{"compound": "garnet-type Cr2Ge3O12Sr3", "method": "r2SCAN+U", "remark": "without LO-TO splitting", "top optical phonon [cm-1]": 796}
{"compound": "klebelsbergite (H2O10SSb4)", "system": "Sb vacancy defect, Wyckoff site 4a, x = 0.1, y = 0.41, z = 0.16", "method": "r2SCAN with HSE06 band edges", "unpaired electrons (charge -2)": 1, "unpaired electrons (charge -3)": 0.00}
{"compound": "copper sesquioxide", "space_group": "Fdd2", "method": "PET-OMAD-S (machine-learned potential)", "remark": "without LO-TO splitting", "top optical phonon [cm-1]": 617}
{"compound": "MoO4Tm", "space_group": "C2/c", "method": "r2SCAN+U", "remark": "4f levels left out", "energy above hull [meV/atom]": 0.0, "density [g/cm³]": 7.75, "net moment without 4f moments [μB per formula unit]": 0.00}